Task: estimate the r²SCAN+U+rVV10 result for K$_2$Ni(CO$_3$)$_2$·4H$_2$O [P2$_1$/c].
Answer: phonon cutoff frequency 3458 cm⁻¹, frequency of the highest longitudinal optical (LO) mode at the Γ point 3458 cm⁻¹, ⟨ω$_{ph}$⟩ 898 cm⁻¹, Debye temperature θ$_D$ from the average phonon frequency 1723 K, widest phononic band gap 1132 cm⁻¹ and zero-point energy 167.1 meV atom⁻¹

Task: estimate the r²SCAN result for the manganese rhodium sulfide Mn$_3$RhS$_6$ [R$\bar{3}$].
Answer: phonon cutoff frequency 366 cm⁻¹, ⟨ω$_{ph}$⟩ 210 cm⁻¹, Debye temperature θ$_D$ from the average phonon frequency 404 K, widest phononic band gap 6 cm⁻¹, zero-point energy 39.1 meV atom⁻¹ and specific isochoric heat capacity c$_v$ at T = 298 K 0.492 J/g·K

Task: estimate the r²SCAN+U result for ZnCoF4 [P21/c].
Answer: phonon cutoff frequency 523 cm⁻¹, ⟨ω$_{ph}$⟩ 263 cm⁻¹, Debye temperature θ$_D$ from the average phonon frequency 505 K, widest phononic band gap 0 cm⁻¹, zero-point energy 49.0 meV atom⁻¹ and specific isochoric heat capacity c$_v$ at T = 298 K 0.642 J/g·K

Task: estimate the r²SCAN result for CaB4O6F2 [P-1].
Answer: phonon cutoff frequency 1535 cm⁻¹, frequency of the highest longitudinal optical (LO) mode at the Γ point 1528 cm⁻¹, ⟨ω$_{ph}$⟩ 617 cm⁻¹, Debye temperature θ$_D$ from the average phonon frequency 1184 K, widest phononic band gap 111 cm⁻¹ and zero-point energy 114.8 meV atom⁻¹

Q: What does r²SCAN+U give for olivine NiLiAsO$_4$?
A: The phonon cutoff frequency is 902 cm⁻¹, the frequency of the highest longitudinal optical (LO) mode at the Γ point is 902 cm⁻¹, the ⟨ω$_{ph}$⟩ is 393 cm⁻¹, the Debye temperature θ$_D$ from the average phonon frequency is 755 K, the widest phononic band gap is 198 cm⁻¹ and the zero-point energy is 73.2 meV atom⁻¹.

Q: What does r²SCAN give for Ag2CdO4 [I41/a]?
A: The phonon cutoff frequency is 648 cm⁻¹, the frequency of the highest longitudinal optical (LO) mode at the Γ point is 648 cm⁻¹, the ⟨ω$_{ph}$⟩ is 318 cm⁻¹, the Debye temperature θ$_D$ from the average phonon frequency is 611 K, the widest phononic band gap is 46 cm⁻¹ and the zero-point energy is 59.2 meV atom⁻¹.

Task: estimate the r²SCAN+rVV10 result for Sc$_2$TeSe$_2$ [Immm].
Answer: phonon cutoff frequency 312 cm⁻¹, frequency of the highest longitudinal optical (LO) mode at the Γ point 312 cm⁻¹, ⟨ω$_{ph}$⟩ 153 cm⁻¹, Debye temperature θ$_D$ from the average phonon frequency 294 K, widest phononic band gap 0 cm⁻¹ and zero-point energy 28.5 meV atom⁻¹

Task: estimate the r²SCAN+rVV10 result for Bi$_2$Ba$_2$O$_2$Te$_3$ [C2/m].
Answer: phonon cutoff frequency 531 cm⁻¹, frequency of the highest longitudinal optical (LO) mode at the Γ point 531 cm⁻¹, ⟨ω$_{ph}$⟩ 142 cm⁻¹, Debye temperature θ$_D$ from the average phonon frequency 273 K, widest phononic band gap 145 cm⁻¹ and zero-point energy 26.5 meV atom⁻¹

Q: What does r²SCAN give for GaSnO$_4$B [Pnma]?
A: The phonon cutoff frequency is 1347 cm⁻¹, the ⟨ω$_{ph}$⟩ is 467 cm⁻¹, the Debye temperature θ$_D$ from the average phonon frequency is 896 K, the widest phononic band gap is 258 cm⁻¹, the zero-point energy is 86.9 meV atom⁻¹ and the specific isochoric heat capacity c$_v$ at T = 298 K is 0.449 J/g·K.

Task: estimate the r²SCAN result for Cu$_7$Ag intermetallic [P4/mmm].
Answer: phonon cutoff frequency 249 cm⁻¹, ⟨ω$_{ph}$⟩ 159 cm⁻¹, Debye temperature θ$_D$ from the average phonon frequency 306 K, widest phononic band gap 0 cm⁻¹, zero-point energy 29.7 meV atom⁻¹ and specific isochoric heat capacity c$_v$ at T = 298 K 0.342 J/g·K

Task: estimate the r²SCAN+rVV10 result for the rubidium mercury palladium chloride Rb$_2$Hg$_2$PdCl$_8$ [C2/m].
Answer: phonon cutoff frequency 345 cm⁻¹, frequency of the highest longitudinal optical (LO) mode at the Γ point 345 cm⁻¹, ⟨ω$_{ph}$⟩ 136 cm⁻¹, Debye temperature θ$_D$ from the average phonon frequency 261 K, widest phononic band gap 68 cm⁻¹ and zero-point energy 25.3 meV atom⁻¹

Task: estimate the r²SCAN+rVV10 result for the lead selenide PbSe$_2$ [Pa$\bar{3}$].
Answer: phonon cutoff frequency 271 cm⁻¹, ⟨ω$_{ph}$⟩ 97 cm⁻¹, Debye temperature θ$_D$ from the average phonon frequency 186 K, widest phononic band gap 132 cm⁻¹, zero-point energy 18.1 meV atom⁻¹ and specific isochoric heat capacity c$_v$ at T = 298 K 0.200 J/g·K